DFT results

Formula	Space group	System	Theory	300 K effective mass for conductivity in the a direction [m0]	300 K effective mass for conductivity in the b direction [m0]	Conductivity effective mass m*σ along c (T = 300 K) [m0]
ScAlN2	Pmc21	holes	PBEsol on HSE06 bands	3.9	1.7	0.75